Calculated properties

MACE-MPA-0 (machine-learned potential) run on HfTiS4 (No. 31) finished: cell volume V = 267.2 Å³, number of formula units Z = 2, volume per atom = 22.27 Å³
HSE06+D3 run on Si2STeSe2 (No. 8) finished: cell volume V = 379.1 Å³, number of atoms in the cell = 12
r2SCAN run on Sr4In2Ag6Sn3Ge5 (No. 42) finished: cell volume V = 1897 Å³, number of atoms in the cell = 80
r2SCAN run on Ti3GeC2 (P63/mmc) finished: cell volume V (12 atoms) = 147.2 Å³
r2SCAN run on SrPd (No. 225) finished: cell volume V (Z = 4) = 233.9 Å³
r2SCAN run on LiMg6Zn2ScO10 (No. 12) finished: cell volume V = 380.0 Å³, number of atoms in the cell = 40
PBE run on AlInN2 (No. 12) finished: cell volume V = 264.2 Å³, number of formula units Z = 6
HSE03+SOC run on Au2AgZn (No. 65) finished: cell volume V = 133.9 Å³, number of formula units Z = 2
r2SCAN+D4 run on rock salt TbN finished: cell volume V (Z = 4) = 118.6 Å³, volume per atom = 14.83 Å³
LDA run on Cs4MoWO4S4 (No. 5) (remark: doubtful: it relaxed to a cell whose proportions differ from the given one's by over 8%) finished: cell volume V (28 atoms) = 711.4 Å³, volume per atom = 25.41 Å³
EAM (force field) run on D019 MoCo3 (No. 194) finished: cell volume V = 97.70 Å³, number of formula units Z = 2
r2SCAN run on Bi2Hf4N3 (No. 166) finished: cell volume V (hexagonal axes) = 468.7 Å³, number of formula units Z = 3, volume per atom = 17.36 Å³
r2SCAN run on SrCaLa2Au (No. 123) finished: cell volume V (5 atoms) = 208.1 Å³
r2SCAN run on AcPd2Al5 (No. 71) finished: cell volume V = 307.0 Å³, number of atoms in the cell = 16, volume per atom = 19.19 Å³
PBE run on Y2CoGa8 (No. 123) finished: cell volume V (Z = 1) = 200.9 Å³
PBEsol run on Li2UO4 (No. 65) finished: cell volume V = 177.6 Å³, number of formula units Z = 2
PBEsol run on ordered W0.4Mo0.6 (No. 12) finished: cell volume V (10 atoms) = 155.0 Å³
r2SCAN run on MnRuAs (No. 62) finished: cell volume V = 180.0 Å³, number of atoms in the cell = 12
PET-MAD-S 1.6 (machine-learned potential) run on Zr2Ti2Ru3N7 (No. 160) finished: cell volume V (hexagonal axes) = 432.0 Å³, number of formula units Z = 3
r2SCAN run on Ag2C3S3 (P-1) finished: cell volume V (Z = 2) = 278.4 Å³
PBEsol run on Fe3CoS2Se2 (No. 6) finished: cell volume V = 104.4 Å³, number of formula units Z = 1, volume per atom = 13.05 Å³
rev-vdW-DF2 run on CuGeO2 (No. 129) finished: cell volume V (Z = 2) = 107.4 Å³
PET-OMAD-S (machine-learned potential) run on Mg3Hg2ZnS6 (P3m1) finished: cell volume V (Z = 1) = 274.4 Å³, volume per atom = 22.87 Å³
r2SCANh run on K4Cu2Te2S (No. 15) finished: cell volume V = 1259 Å³, number of formula units Z = 4